First-principles data

Na2TiO2F [C2/m, no. 12] was studied in r2SCAN+U shifted to the HSE06 gap, where its n (λ = 589 nm, E at 8° to c) equals 1.72, its refractive index nearly perpendicular to (100) at a wavelength of 589 nm equals 1.90 and its refractive index at 589 nm for light polarized along b equals 1.97.